Computed values

Q: What does r²SCAN+rVV10 give for orthorhombic Ge2Te2S (Cmc2_1)?
A: The reflectance (450 nm) is 53 %, the reflectance (550 nm) is 45 %, the reflectance (633 nm) is 45 % and the reflectance (650 nm) is 45 %.

Task: estimate the r²SCAN result for cubic Pt10Mg5Si16 (110) (F-43m).
Answer: work function 4.39 eV